rVV10 run on S3Se3SnW2 (Cm), (001) in-plane biaxial strain of +1.6%, no out-of-plane cell relaxation finished: lowest q = 0 optical phonon frequency ν_opt (minus sign if imaginary) = 34.42 cm⁻¹